Computed values

DFT (r2SCAN) predicts that BaAl₄S₇ (Pmn2₁) has a Ba phonon band center of 50 cm-1, an Al phonon band center of 335 cm-1 and a S phonon band center of 250 cm-1.

r2SCAN shifted to the HSE06 gap gives AgGaGeS₄ (P1) a theoretical energy difference ΔE (absorption onset minus band gap) of 0.26 eV, a direct optical absorption onset E_onset at 10 μm⁻¹ of 3.87 eV, a coefficient of direct absorption for 589 nm light of 0.00 per μm and an ideal solar cell efficiency for a 0.5 μm thick absorber with direct absorption only of 5.5 %.